Calculated properties

formula, space group, method, result
In2GaSn2, C2/m, DFT-r2SCAN, Bader partial charge averaged over In sites 0.12 e; Bader partial charge averaged over Ga sites -0.12 e; Bader partial charge averaged over Sn sites -0.06 e
YScRuPt, F-43m, DFT-r2SCAN, Bader partial charge averaged over Y sites 1.63 e; Bader partial charge averaged over Sc sites 1.59 e; Bader partial charge averaged over Ru sites -1.34 e; Bader partial charge averaged over Pt sites -1.89 e
Heusler YCu2In, Fm-3m, DFT-r2SCAN, Bader partial charge averaged over Y sites 1.57 e; Bader partial charge averaged over Cu sites -0.66 e; Bader partial charge averaged over In sites -0.25 e
Tb2O(SeO3)2, P42/ncm, DFT-r2SCAN, Bader partial charge averaged over Tb sites 2.27 e; Bader partial charge averaged over Se sites 2.05 e; Bader partial charge averaged over O sites -1.23 e
MnPd5Cu6, Immm, DFT-r2SCAN, Bader partial charge averaged over Mn sites 0.86 e; Bader partial charge averaged over Pd sites -0.35 e; Bader partial charge averaged over Cu sites 0.15 e
RbCd2Cl5, Cmcm, r²SCAN+rVV10, Bader partial charge averaged over Rb sites 0.87 e; Bader partial charge averaged over Cd sites 1.22 e; Bader partial charge averaged over Cl sites -0.66 e
Am3TaO7, Cmcm, DFT-r2SCAN, Bader partial charge averaged over Am sites 2.08 e; Bader partial charge averaged over Ta sites 3.02 e; Bader partial charge averaged over O sites -1.32 e
Mg4HfPt15, P4/mmm, DFT-r2SCAN, Bader partial charge averaged over Mg sites 1.66 e; Bader partial charge averaged over Hf sites 2.00 e; Bader partial charge averaged over Pt sites -0.58 e
Ce6Mg23Si, Fm-3m, DFT-r2SCAN, Bader partial charge averaged over Ce sites 1.09 e; Bader partial charge averaged over Mg sites -0.20 e; Bader partial charge averaged over Si sites -1.94 e
BaSr5Pt3, P2/m, DFT-r2SCAN, Bader partial charge averaged over Ba sites 1.05 e; Bader partial charge averaged over Sr sites 1.14 e; Bader partial charge averaged over Pt sites -2.25 e
Sr3YNi2O8, Amm2, r²SCAN+U, Bader partial charge averaged over Sr sites 1.59 e; Bader partial charge averaged over Y sites 2.22 e; Bader partial charge averaged over Ni sites 1.47 e; Bader partial charge averaged over O sites -1.24 e
LaZn11, I41/amd, DFT-r2SCAN, Bader partial charge averaged over La sites 1.43 e; Bader partial charge averaged over Zn sites -0.13 e
La3Y2Co2, C2/m, DFT-r2SCAN, Bader partial charge averaged over La sites 0.66 e; Bader partial charge averaged over Y sites 0.90 e; Bader partial charge averaged over Co sites -1.89 e
YCo3B2, P6/mmm, DFT-r2SCAN, Bader partial charge averaged over Y sites 1.62 e; Bader partial charge averaged over Co sites -0.21 e; Bader partial charge averaged over B sites -0.50 e
VPd5Au2, I4/mmm, DFT-r2SCAN, Bader partial charge averaged over V sites 1.31 e; Bader partial charge averaged over Pd sites -0.22 e; Bader partial charge averaged over Au sites -0.12 e
CrPd14Te, P4/mmm, DFT-r2SCAN, Bader partial charge averaged over Cr sites 1.03 e; Bader partial charge averaged over Pd sites -0.11 e; Bader partial charge averaged over Te sites 0.49 e
TmRhAl, Pnma, DFT-r2SCAN, Bader partial charge averaged over Tm sites 1.54 e; Bader partial charge averaged over Rh sites -2.82 e; Bader partial charge averaged over Al sites 1.27 e
Cu2PtO5, C2/c, r²SCAN+U, Bader partial charge averaged over Cu sites 1.34 e; Bader partial charge averaged over Pt sites 1.84 e; Bader partial charge averaged over O sites -0.90 e
AuAlS2, P2/c, DFT-r2SCAN, Bader partial charge averaged over Au sites 0.20 e; Bader partial charge averaged over Al sites 2.36 e; Bader partial charge averaged over S sites -1.28 e
Sc5MgNi4, P4/mmm, DFT-r2SCAN, Bader partial charge averaged over Sc sites 1.40 e; Bader partial charge averaged over Mg sites -0.20 e; Bader partial charge averaged over Ni sites -1.70 e
strontium nitride hydride, R-3m, DFT-r2SCAN, Bader partial charge averaged over Sr sites 1.39 e; Bader partial charge averaged over N sites -1.99 e; Bader partial charge averaged over H sites -0.80 e
NdZn11, I41/amd, DFT-r2SCAN, Bader partial charge averaged over Nd sites 1.46 e; Bader partial charge averaged over Zn sites -0.13 e
TaPtCu, P-6m2, DFT-r2SCAN, Bader partial charge averaged over Ta sites 1.33 e; Bader partial charge averaged over Pt sites -1.19 e; Bader partial charge averaged over Cu sites -0.14 e
Fr2CuI5, Fmmm, r²SCAN+rVV10, Bader partial charge averaged over Fr sites 0.83 e; Bader partial charge averaged over Cu sites 0.38 e; Bader partial charge averaged over I sites -0.41 e
La5Cu2Sb, I4/mcm, DFT-r2SCAN, Bader partial charge averaged over La sites 0.96 e; Bader partial charge averaged over Cu sites -1.47 e; Bader partial charge averaged over Sb sites -1.84 e
Sr2Mg5Zn12, R-3m, DFT-r2SCAN, Bader partial charge averaged over Sr sites 1.33 e; Bader partial charge averaged over Mg sites 1.41 e; Bader partial charge averaged over Zn sites -0.80 e
Mg4Sb2N, I4/mmm, DFT-r2SCAN, Bader partial charge averaged over Mg sites 1.64 e; Bader partial charge averaged over Sb sites -2.02 e; Bader partial charge averaged over N sites -2.52 e
Sc2Ir4AlSi3, P-4m2, DFT-r2SCAN, Bader partial charge averaged over Sc sites 1.71 e; Bader partial charge averaged over Ir sites -2.32 e; Bader partial charge averaged over Al sites 2.09 e; Bader partial charge averaged over Si sites 1.25 e
BaPuCl4, C2/c, r²SCAN+U, Bader partial charge averaged over Ba sites 1.63 e; Bader partial charge averaged over Pu sites 1.50 e; Bader partial charge averaged over Cl sites -0.78 e
C10H12Br8MnN6, P-1, r²SCAN+rVV10, Bader partial charge averaged over Mn sites 1.27 e; Bader partial charge averaged over C sites 0.45 e; Bader partial charge averaged over N sites -1.31 e; Bader partial charge averaged over H sites 0.42 e; Bader partial charge averaged over Br sites -0.37 e
ordered V5Ge1.5Si1.5, Fmm2, DFT-r2SCAN, Bader partial charge averaged over V sites 0.75 e; Bader partial charge averaged over Ge sites -1.14 e; Bader partial charge averaged over Si sites -1.35 e
Sc2MgRh4Ga, P4/mmm, DFT-r2SCAN, Bader partial charge averaged over Sc sites 1.58 e; Bader partial charge averaged over Mg sites 1.57 e; Bader partial charge averaged over Rh sites -1.27 e; Bader partial charge averaged over Ga sites 0.35 e